{"compound": "rutile GeO2", "method": "PET-MAD-S 1.6 (machine-learned potential)", "unit cell volume (6 atoms) [Å³]": 55.87}